Computed values

With r2SCAN meta-GGA, we obtain for InIr4Si3Y2 (P-4m2) a mean Bader effective charge QB of Y of 1.85 e, a mean Bader effective charge QB of Ir of -1.77 e, a mean Bader effective charge QB of In of 0.58 e and a mean Bader effective charge QB of Si of 0.93 e.
Calculations on CrFe14Si (Cmmm) with r2SCAN meta-GGA yield a magnetisation μ0M of 2.05 T and a spin polarization of the density of states at the Fermi level of -38 %.
With r2SCAN + spin-orbit coupling, we obtain for n-type carriers in BeTe2Zn (Pmn21) a thermopower at 600 K for a doping level of 1e+18 cm⁻³ of -661 uV/K, a thermopower at 600 K for a doping level of 1e+19 cm⁻³ of -464 uV/K, a thermopower at 600 K for a doping level of 1e+20 cm⁻³ of -271 uV/K and a thermopower at 600 K for a doping level of 1e+21 cm⁻³ of -104 uV/K.
With r2SCAN+U, we obtain for Cu3Fe4O24V6 (P1) a closest V–O contact distance of 1.64 angstrom, a closest Cu–O contact distance of 1.87 angstrom and a closest Fe–O contact distance of 1.87 angstrom.
Calculations on LaMnNiSi2 (I-4m2) with r2SCAN meta-GGA yield a ρ × λ (worst axis) of 23.9 ×10⁻¹⁶ Ω m² and a spin polarization of the current of 82 %.
Calculations on Mn2Fe3V(PO4)6 (R3) with r2SCAN+U shifted to the HSE06 gap yield a real part of the refractive index at 589 nm with the electric field perpendicular to c of 2.09 and a refractive index along the c axis at 589 nm of 2.11.
Calculations on Ni on In's site in AgInS2 (Pna21) with DD-RSH-CAM yield an E(-1/0) - E_VBM of 0.26 eV and an E_CBM - E(-1/0) of 1.86 eV.
Calculations on MnNiO7V2 (C2) with r2SCAN+U yield a total magnetic moment per atom of 0.0 μB per atom.
Calculations on Al3CoZr2 (P63/mmc) with r2SCAN meta-GGA yield a mean Bader atomic volume of zirconium of 16.3 Å^3, a mean Bader atomic volume of cobalt of 21.4 Å^3 and a mean Bader atomic volume of aluminum of 15.2 Å^3.
Calculations on BiMgO6Ru (P-31c) (at 600 kelvin) with r2SCAN meta-GGA yield a median free path ℓ of the phonons that carry heat of 12 nm, a κ-weighted median phonon speed of 2.6 km s⁻¹ and a median relaxation time of heat-carrying phonons of 4.4 ps.
With r2SCAN+rVV10, we obtain for C11H15CrN2O10 (C2/c) a mean Bader atomic volume of nitrogen of 11.9 Å^3, a mean Bader atomic volume of hydrogen of 4.5 Å^3, a mean Bader atomic volume of chromium of 7.9 Å^3, a mean Bader atomic volume of carbon of 7.7 Å^3 and a mean Bader atomic volume of oxygen of 16.1 Å^3.
With r2SCAN+U+rVV10 and HSE06, we obtain for MnO8S2 (C2/m) a low-frequency dielectric constant of 7.
With r2SCAN+rVV10, we obtain for Ge2La6Se3Si (C2/m) a R(450 nm) of 34 %, a R(550 nm) of 29 %, a R(633 nm) of 31 % and a R(650 nm) of 32 %.
With r2SCAN+rVV10, we obtain for the LuS (100) (Fm-3m)/XeIF7 (001) (I4/m) interface a shortest film–substrate distance of 1.90 angstrom and an interface dipole potential of -4.44 eV.
With r2SCAN meta-GGA, we obtain for Bi2MnSc6 (P-62m) a bare plasma frequency ωpl of 1.49 eV, a vF,rms of 2.14 ×10⁵ m/s, an interconnect figure of merit ρλ of 50.3 ×10⁻¹⁶ Ω m², a smallest principal plasma frequency of 1.30 eV, a max. plasma freq. of 1.80 eV and a figure of merit ρλ along the optimal transport axis of 34.6 ×10⁻¹⁶ Ω m².
Calculations on HgAs2O6 (P-31m) (at 300 K) with r2SCAN meta-GGA yield a median speed of heat-carrying phonons along the highest-κ direction of 2.3 km s⁻¹ and a κ-weighted median phonon lifetime for transport along the most conductive direction of 3.3 ps.
With PBEsol+DMFT at 600 K with a fixed double counting, we obtain for SrLa4Ni2N5 (I4/mmm) (double counting: fixed, bands: pbesol, kelvin: 600) a magnetic-ion character at the poorer band edge in DMFT, set to 0 if gapless or if a wide band determines the gap of 0.00 %.
Calculations on Br6CaKPm (P-31c) with r2SCAN+rVV10 yield an average electron effective mass of 4.60 m0.
Calculations on Cl8Fe2Pu (C2/m) with r2SCAN+U+rVV10 yield a Fe spin moment magnitude (with SOC) of 3.49 Bohr magnetons and a Pu spin moment magnitude (with SOC) of 3.98 Bohr magnetons.
With GGA-PBEsol, we obtain for Hf4CuAg3Ge8 (I-42m) a formation energy from the elements of -0.4 eV atom⁻¹.
With r2SCAN meta-GGA, we obtain for BCNiY (P4/nmm) a N_4d(EF) of Y in states/(eV·Y atom) of 0.20, a N_3d(EF) of Ni in states/(eV·Ni atom) of 0.21, a N_2p(EF) of B in states/(eV·B atom) of 0.10 and a N_2p(EF) of C in states/(eV·C atom) of 0.082.
With r2SCAN meta-GGA, we obtain for Mn 2p in CoGeMn2 (Imm2) (reference: ferromagnetic MnP, in space group 62) a binding energy EB (EF = 0) of 638.74 eV, a BE shift of 0.04 eV, an initial-state shift of -0.27 eV and a core-level shift due to final-state effects of 0.31 eV.
With GGA-PBEsol, we obtain for a germanium dopant on a thallium site in F6GaTl (R-3) (site fraction 1/4) a substitution energy E_sub of -1.9 eV.
Calculations on a slab model of the (10-10) surface of Br3RbV (thickness ~13 Å, Cs replacing the outermost Rb atoms) with BEEF-vdW yield an E_vac − E_VBM of 2.9 eV.
Calculations on KRb3Sn2Zn2 (Pm) with r2SCAN meta-GGA yield an average electron effective mass of 0.93 m0.
Calculations on Ru2TiY (P4/mmm) with GGA-PBEsol yield an electronic DOS in a window of about ±0.2 eV centered on the Fermi energy of 0.474 states/eV per atom, an average electron speed at the Fermi level of 5.938 10⁵ m/s, a Voigt–Reuss–Hill shear modulus of 66.33 GPa, an E_Hill of 175.7 GPa, a single-crystal elastic constant C11 of 305.9 GPa and a single-crystal elastic constant C12 of 89.55 GPa.
With r2SCAN meta-GGA, we obtain for AgAsO3 (C2/m) a low-frequency dielectric constant of 11.
Calculations on EuGd2O4 (Fd-3m) with r2SCAN meta-GGA yield a Eu 5d orbital occupancy per atom of 0.9, an occupied Eu 5d band center relative to the valence band maximum of -5.11 eV, a Eu 4f orbital occupancy per atom of 6.9, an occupied Eu 4f band center relative to the valence band maximum of -0.10 eV, a Gd 5d orbital occupancy per atom of 1.2 and an occupied Gd 5d band center relative to the valence band maximum of -5.43 eV.
With r2SCAN+rVV10 shifted to the HSE06 gap, we obtain for C9H12Br2CuN4O3 (P-1) a calculated absorption onset energy minus bandgap of 0.01 eV, an energy at which direct absorption first reaches 10 per micrometre of 3.32 eV, a 589 nm absorption coefficient due to k-conserving transitions of 0.00 per μm and a η_max of an ideal 0.5 μm thick solar cell (direct transitions only) of 5.2 %.
With HSE06+D3, we obtain for HfOsSe6W (P1) a formation energy from the elements of -0.8 eV atom⁻¹.
With r2SCAN meta-GGA, we obtain for AlSnSbO6 (P-31c) (at 300 K) a frequency ω at which the normalized cumulative κL reaches 50% of 88 cm-1 and a frequency ω at which the normalized cumulative κL reaches 90% of 229 cm-1.
Calculations on Bi(TeO3)F (Pca21) with r2SCAN meta-GGA yield a largest component of the Pockels tensor of 12.2 pm/V, a maximum electro-optic figure of merit n³r of 126 pm/V and a maximum n³r/ε with ε along the applied field of 2.36 pm/V.